DFT results

- In(NO3)3·5H2O (C2/c, No. 15): r2SCAN+rVV10 computed energy gap 4.23 eV
- La7Tl (Fm-3m): r2SCAN bulk modulus B 29 GPa
- CeAgSe2 (I41md): r2SCAN energy of the lowest non-altermagnetic order relative to the lowest altermagnetic order -0.6 meV per magnetic atom
- C4 Ta4 Y1 (I4/m, No. 87): r2SCAN bulk modulus B 236 GPa
- Ag1 Cl6 Li2 Ni1 (P1, No. 1): r2SCAN+U EFG Vzz (Ag) -8.53 ×10²¹ V/m², ηQ(Ag) 0.04, EFG Vzz (Ni) -4.73 ×10²¹ V/m², ηQ(Ni) 0.21, modulus of the nickel nuclear quadrupole coupling e²Qq/h 18.5 MHz, position of the highest-frequency peak in the nickel NQR spectrum 9.34 MHz
- Se1 Te5 W3 (Cm, No. 8), in the W3Te5S lattice: r2SCAN+rVV10 lowest Γ-point phonon frequency excluding acoustic modes (imaginary reported as negative) 35.06 cm^-1
- Li3 O6 Rh2 Tl1 (C2/m, No. 12): HSE06 computed energy gap 2.90 eV
- Mg2Al2S5 (P-3m1), Li on Mg's site: DD-RSH-CAM (1+/1−) transition level above the valence band 0.96 eV, (1+/1−) transition level below the conduction band 2.71 eV
- Ce3 Rb4 S8 Sm1 (R-3m, No. 166): r2SCAN+rVV10 M_tot (excl. Sm 4f) 1 μB per formula unit, magnetisation without the samarium 4f contribution 0.025 T
- O1 Te3 Zn4 (P-43m, No. 215), +3% biaxial strain parallel to (001): PBEsol lowest Γ-point phonon frequency excluding acoustic modes (imaginary reported as negative) 52.35 cm^-1
- N1 S3 Sm3 (Pnma, No. 62): r2SCAN Froehlich coupling parameter of the electron polaron 1.39, electron polaron binding energy 58 meV, polaron mass for electrons 0.70 m_0, mean longitudinal optical phonon energy 41 meV
- amorphous Hf0.6Ga0.4O1.54N0.17 on GaN: r2SCAN with hybrid band edges (remark: a learned potential made the glass; this method failed a lab check: barrier for electrons) ΔEc (insulator relative to the semiconductor) 1.394 eV